First-principles data

| Formula | Space group | Theory | Incompressibility [GPa] |
|---|---|---|---|
| MgSr | Pm-3m | PET-OMAD-S (machine-learned potential) | 20 |